Calculated properties

[r2SCAN] (10-10)-oriented GdPdSb surface in P63mc, No. 186, top layer a half-occupied layer of Gd, then PdSb: scalar surface stress ½ Tr f (positive if tensile) = -1.0 N/m
[r2SCAN] (100)-oriented AuSn surface in P21/m, No. 11, top layer Sn, then Au: scalar surface stress ½ Tr f (positive if tensile) = 1.1 N/m
[r2SCAN] Sc3Se2S2 in C2/m, (001) surface, ending in Se over Sc: scalar surface stress ½ Tr f (positive if tensile) = 0.3 N/m
[r2SCAN] (110)-oriented BaZn13 surface in Fm-3c, No. 226, top layer Zn, then 2 Zn: scalar surface stress ½ Tr f (positive if tensile) = 0.6 N/m
[r2SCAN] (001)-oriented TiFeP surface in Pnma, No. 62, top layer Fe, then P: scalar surface stress ½ Tr f (positive if tensile) = 1.4 N/m
[r2SCAN] (100)-oriented B2 YbTl surface, top layer a half-occupied layer of Tl, then Yb: scalar surface stress ½ Tr f (positive if tensile) = 0.4 N/m
[r2SCAN] (010)-oriented FePd5 surface in Cmmm, No. 65, top layer 2 Pd, then FePd: scalar surface stress ½ Tr f (positive if tensile) = 1.7 N/m
[r2SCAN] (10-11)-oriented ScMn6Ge6 surface in P6/mmm, No. 191, top layer 2 Ge, then 3 Mn: scalar surface stress ½ Tr f (positive if tensile) = 0.5 N/m
[r2SCAN] Ba3LaB24 in P4/mmm, (001) surface, ending in half a plane of Ba over B, 4 B, B, Ba, B, 4 B, B and La: scalar surface stress ½ Tr f (positive if tensile) = 0.9 N/m
[r2SCAN] (112)-oriented CrNi2Ir surface in I-4m2, No. 119, top layer CrNi2Ir, then CrNi2Ir: scalar surface stress ½ Tr f (positive if tensile) = 1.7 N/m
[r2SCAN+rVV10] (001)-oriented ordered HgSe0.5S0.5 surface in I-42d, No. 122, top layer a half-occupied layer of Hg, then SeS: scalar surface stress ½ Tr f (positive if tensile) = 0.3 N/m
[r2SCAN] (0001)-oriented CuTi2S4 surface in R-3m, No. 166, top layer a half-occupied layer of Ti, then Cu and 3 S: scalar surface stress ½ Tr f (positive if tensile) = -1.0 N/m
[r2SCAN] Gd2Ni2In in Cmmm, (010) surface, ending in half a plane of In over Gd: scalar surface stress ½ Tr f (positive if tensile) = 0.6 N/m
[r2SCAN] (001)-oriented TiRh surface in P4/mmm, No. 123, top layer a half-occupied layer of Rh, then Ti: scalar surface stress ½ Tr f (positive if tensile) = 1.3 N/m
[r2SCAN] (001)-oriented EuAl2Ge surface in Pnma, No. 62, top layer Al, then EuGe: scalar surface stress ½ Tr f (positive if tensile) = 0.8 N/m
[r2SCAN+rVV10] (321)-oriented TlSe-type In0.5Ga0.5Se surface, top layer Se, then InGa: scalar surface stress ½ Tr f (positive if tensile) = 0.1 N/m